DFT results

With r²SCAN, we obtain for CoMo2Ti3 in P4/mmm a magnetic polarization J of 0.028 T and a spin polarization at E_F of 2 %.

With r²SCAN+rVV10, we obtain for PuKTeS in R3m a magnetic polarization J of 0.47 T.

Calculations on VU2K2Se6 in C2/m with r²SCAN+rVV10 yield a magnetic polarization J of 0.25 T.

With r²SCAN+rVV10, we obtain for PuAgLiBr6 in P-31c a magnetic polarization J of 0.18 T.

Calculations on Pd5NbP in P4/mmm with r²SCAN yield a magnetic polarization J of 0.032 T and a spin polarization at E_F of 21 %.

Calculations on MgMn2F6 in R-3 with r²SCAN+U yield a magnetic polarization J of 0.86 T.

Calculations on NbSI in F-43m with r²SCAN+rVV10 yield a magnetic polarization J of 0.076 T.

With r²SCAN+U+rVV10, we obtain for Cs5V2Cl12 in P-1 a magnetic polarization J of 0.050 T and a spin polarization at E_F of 100 %.

With r²SCAN+U, we obtain for ReCoSr2O6 in R-3 a magnetic polarization J of 0.19 T and a spin polarization at E_F of -100 %.

Calculations on PuInCdCl6 in P-31c with r²SCAN+rVV10 yield a magnetic polarization J of 0.21 T.

With r²SCAN+rVV10, we obtain for Bi2AlY6 in P-62m a magnetic polarization J of 0.26 T and a spin polarization at E_F of -71 %.

With r²SCAN+rVV10, we obtain for Bi2MnY6 in P-62m a magnetic polarization J of 0.060 T and a spin polarization at E_F of 26 %.

Calculations on VBr4F6 in P21/c with r²SCAN+rVV10 yield a magnetic polarization J of 0.056 T.

With r²SCAN, we obtain for NpPtCsO6 in Imma a magnetic polarization J of 0.004 T and a spin polarization at E_F of -7 %.

With r²SCAN, we obtain for Y14LaCa in Amm2 a magnetic polarization J of 0.024 T.

With r²SCAN, we obtain for Ba2CuF6 in Cmce a magnetic polarization J of 0.085 T.

With r²SCAN, we obtain for In4ZnTi5 in P4/mmm a magnetic polarization J of 0.085 T and a spin polarization at E_F of 16 %.

With r²SCAN, we obtain for CoNi2RhIr in P21/m a magnetic polarization J of 0.90 T and a spin polarization at E_F of -34 %.

Calculations on YbPuP2O8 in C2 with r²SCAN yield a magnetic polarization J of 0.31 T and a spin polarization at E_F of 100 %.

With r²SCAN, we obtain for Zn2Zr4C in Fd-3m a magnetic polarization J of 0.067 T and a spin polarization at E_F of -5 %.

Calculations on TlCeS2 in R-3m with r²SCAN+rVV10 yield a magnetic polarization J of 0.10 T.

With r²SCAN, we obtain for AlCo7 in Fm-3m a magnetic polarization J of 1.53 T and a spin polarization at E_F of -68 %.

With r²SCAN+U, we obtain for Mo2O13P3 in P21/c a magnetic polarization J of 0.041 T.

With r²SCAN, we obtain for TiTaO4 in Cmmm a magnetic polarization J of 0.15 T and a spin polarization at E_F of 73 %.

With r²SCAN, we obtain for Ni14AlSi in P4/mmm a magnetic polarization J of 0.54 T and a spin polarization at E_F of -74 %.

Calculations on CaAg2IrF8 in P2/m with r²SCAN yield a magnetic polarization J of 0.070 T and a spin polarization at E_F of -99 %.

Calculations on Sc4CoPt3 in I4/mmm with r²SCAN yield a magnetic polarization J of 0.11 T and a spin polarization at E_F of 5 %.

With r²SCAN, we obtain for Na2CrRh2Se6 in C2/m a magnetic polarization J of 0.11 T and a spin polarization at E_F of 26 %.